First-principles data

CoSe2Ti6 (P31m), neutral antisite cobalt on the titanium sublattice (12-fold site), supercell of 27 atoms | r2SCAN+rVV10 | density of states within about 0.4 eV of the Fermi level 0.753 states/eV per atom